Computed values

- LaCu11Al [C2/m, #12]: r2SCAN hull distance 40 meV per atom, atomisation energy per atom 3.98 eV per atom, DOS(EF) 0.33 per eV per atom, band-structure Sommerfeld coefficient γ_band 10.3 mJ/(mol K²), density 8.11 g/cc